Computed values

ScZn2BiO6 (space group No. 146) / r²SCAN+D3(BJ)-ATM / electron effective mass m* 0.36 m_0
sodium metaborate (NaBO2) (space group No. 167) / r2SCAN meta-GGA / ΔEf -2.34 eV atom⁻¹ [experiment: NaBO2 (trigonal, R-3c): formation enthalpy -976 kJ/mol (298 K)]
Al3P2Sb (space group No. 115) / r2SCAN meta-GGA / cell volume per atom 23.2 Å³ per atom
FrFeCl3 (space group C2/c) / r²SCAN+U+rVV10 / magnetic moment 0.00 μB per atom
Ag5SbPON (space group No. 1) / r²SCAN+rVV10 / density ρ 7.85 g/cc / formation energy ΔEcp relative to the most competing phases 46 meV/atom / E_coh 3.71 eV atom⁻¹ / D(EF) 0.18 per eV per atom
AlAsO4 (space group P3121), interstitial O / r²SCAN with HSE06 band edges / number of unpaired electrons (q = +1) 1 / number of unpaired electrons (q = 0) 0.00 / number of unpaired electrons (q = -1) 1 / number of unpaired electrons (q = -2) 0.00
Mg3La3Ir2Au (space group P-62m), (10-10) surface, 6.5 Å film / SOGGA (remark: doubtful: it includes the strain energy of another functional's geometry) / specific surface energy 1.13 J m-2
Cu(C3H4O3N)2·2H2O (space group No. 2) / r²SCAN+rVV10 / shortest H–O bond length 0.98 Å / shortest H–C bond length 1.09 Å / shortest C–O bond length 1.23 Å / shortest N–C bond length 1.29 Å / shortest Cu–O bond length 1.94 Å
C8H8Cl2CoN2S2 (space group No. 15) / r²SCAN+rVV10 and HSE06 / maximum polar-mode LO frequency ωLO 3489 1/cm
crystalline ZrC–a-ZrO2 interface, with 4.5 interfacial O atoms per nm² / r2SCAN meta-GGA (remark: a learned potential made the glass) / work function Φ of the detached electrode 4.746 eV
Mg2Rh3O8 (space group No. 12) / r2SCAN meta-GGA / elastic stiffness constant C44 58.8 GPa / elastic stiffness constant C55 46.4 GPa / elastic stiffness constant C66 34.2 GPa / elastic stiffness constant C15 24.1 GPa / elastic stiffness constant C25 -14.2 GPa / elastic stiffness constant C35 -1.3 GPa
RhCu5Al6 (space group No. 65) / r2SCAN meta-GGA / Re εr at 633 nm wavelength -2.8 / dielectric loss factor ε″ at 633 nm wavelength 29
SrBiGaO5 (space group No. 15) / r2SCAN meta-GGA (remark: elastically unstable) / elastic stiffness constant C11 145 GPa / elastic stiffness constant C12 60.1 GPa / elastic stiffness constant C13 54.3 GPa / elastic stiffness constant C22 221 GPa / elastic stiffness constant C23 70.3 GPa / elastic stiffness constant C33 164 GPa
SrAu2BiSb (space group No. 11) / HSE06 hybrid DFT / calculated SOC-corrected band gap 0.00 eV
Cd3Se2S (space group No. 9) / r2SCAN meta-GGA (remark: signs depend on the cell's orientation) / SHG coefficient d33 -30.0 pm/V / SHG coefficient d12 -21.1 pm/V / SHG coefficient d11 21.0 pm/V / SHG coefficient d32 15.1 pm/V / SHG coefficient d31 15.0 pm/V / SHG coefficient d13 -0.06 pm/V
PdCu5AlAs2 (space group No. 160) / r2SCAN meta-GGA / cell volume per atom 15.4 Å³ per atom
Nb2Co2GaSb (space group No. 122) / r2SCAN meta-GGA / phonon free energy Fph(50 K) 38 meV/atom / phonon free energy Fph(100 K) 36 meV/atom / phonon free energy Fph(200 K) 22 meV/atom / phonon free energy Fph(298 K) -2 meV/atom / phonon free energy Fph(600 K) -118 meV/atom / phonon free energy Fph(1000 K) -331 meV/atom
La2Pm3PuN6 (space group No. 12) / HSE06 hybrid DFT (remark: 4f levels left out) / calculated band gap 0.00 eV
In2AgAu3Sn3 (space group No. 156) / r2SCAN meta-GGA / density ρ 10.04 g/cc / average nearest-neighbor distance ⟨dNN⟩ 2.806 Å / lattice parameter a 4.667 Å / c 11.26 Å / mean distance between the silver site and the 10 closest atoms 3.066 Å
C6H6BrNO (space group P21) / r²SCAN+D3(BJ) / ΔEf -0.19 eV atom⁻¹
Rh0.5Pd0.5Te (space group No. 194), random solid solution / r2SCAN meta-GGA / mixing enthalpy ΔH_mix 0.6 meV/atom / regular solution parameter Ω 0.005 eV per shared site / density ρ 9.22 g/cc / V/V_Vegard − 1 0.3 %
K2PuSbS4 (space group No. 10) / r²SCAN+rVV10 / ΔEf -1.39 eV atom⁻¹
Ta2V3Mn (space group R-3m) / AM05 (remark: doubtful: it includes the strain energy of another functional's geometry) / ΔEf -0.24 eV atom⁻¹
B19 NbPt, (101)-oriented surface, outermost layer Nb, subsurface Pt / r2SCAN meta-GGA / isotropic surface stress f (tensile positive) 0.8 N/m
K2Zn3Se4 (space group No. 72), (001)-oriented surface / r2SCAN meta-GGA (remark: may be polar) / specific surface energy 0.89 J m-2
Mg4Pd3Zn (space group No. 123) / r2SCAN meta-GGA / cell volume per atom 16.1 Å³ per atom
TiS3 monolayer/TiN(100) / r²SCAN+rVV10 / unrelaxed separation energy per unit area 1.061 J m-2 / monolayer–substrate separation 2.82 Å / contact work function 2.891 eV / vacuum level shift on adding the 2D layer 1.964 eV
La4310 (La4Ni3O10) (space group No. 139) / r2SCAN meta-GGA (remark: the magnetic order is undecided) / maximum atomic magnetic moment μ_max 1.27 μB / magnetization 0.05 T / magnitude of the spin polarization at the Fermi level 24 % / FM stabilisation energy against the most favourable competing order -6 meV per magnetic atom
Mn2Pb3Se2Te3 (space group No. 160) / r2SCAN meta-GGA (remark: not the ground state) / electron effective mass m* 0.19 m_0
Co2ZnB (space group C2/m) / r2SCAN meta-GGA / logarithmic volume derivative of the magnetic moment 1.41 / hydrostatic bulk modulus 189 GPa
monolayer SnSe2 on TaSe2 / r²SCAN+rVV10 with HSE06 band edges (remark: this method failed a lab check: a barrier's change between two contacts, against spectra) / n-type barrier height 0.508 eV / p-type barrier height 0.927 eV
diamond cubic silicon, In at a substitutional site / r²SCAN with HSE06 band edges (remark: further charges may be stable) / (0/-) CTL above the VBM 0.24 eV / (0/-) CTL below the CBM 0.91 eV [experiment: Si (Fd-3m): defect level above the valence band 0.16 eV (for In, 300 K, acceptor)]